Computed values

NbMo3B4 (Amm2)
functional: r2SCAN meta-GGA
mean Nb Bader volume: 11.8 Å^3
mean Mo Bader volume: 13.0 Å^3
mean B Bader volume: 8.4 Å^3

LaAlSn (P-6m2)
functional: r2SCAN meta-GGA
mean La Bader volume: 25.2 Å^3
mean Al Bader volume: 17.6 Å^3
mean Sn Bader volume: 37.6 Å^3

ordered Zr3In0.25Al0.75 (P4/mmm, tetragonal)
functional: r2SCAN meta-GGA
mean Zr Bader volume: 19.9 Å^3
mean In Bader volume: 28.3 Å^3
mean Al Bader volume: 24.5 Å^3

YNi3AlB (P6/mmm, hexagonal)
functional: r2SCAN meta-GGA
mean Y Bader volume: 14.5 Å^3
mean Ni Bader volume: 15.4 Å^3
mean Al Bader volume: 8.5 Å^3
mean B Bader volume: 8.0 Å^3

Y2Mn3Si5 (P4/mnc, tetragonal)
functional: r2SCAN meta-GGA
mean Y Bader volume: 14.5 Å^3
mean Mn Bader volume: 12.5 Å^3
mean Si Bader volume: 17.8 Å^3

Sc3Ni4Sn2 (P-3m1, trigonal)
functional: r2SCAN meta-GGA
mean Sc Bader volume: 10.9 Å^3
mean Ni Bader volume: 16.3 Å^3
mean Sn Bader volume: 21.9 Å^3

Sr2YWO6 (C2/m, monoclinic)
functional: r2SCAN+U
mean Sr Bader volume: 16.8 Å^3
mean Y Bader volume: 11.9 Å^3
mean W Bader volume: 9.6 Å^3
mean O Bader volume: 14.2 Å^3

V6O11 (P-1, triclinic)
functional: r2SCAN+U
mean V Bader volume: 7.3 Å^3
mean O Bader volume: 11.7 Å^3